First-principles data

| Compound | Symmetry | Theory | Mean linear thermal expansion coefficient from 300 to 1200 K by molecular dynamics with a DFT-corrected potential [ppm/K] |
|---|---|---|---|
| Li4Ni3Co(PO4)4 | Pm | PET-OMat corrected by r²SCAN+U, by classical dynamics | 17.7 |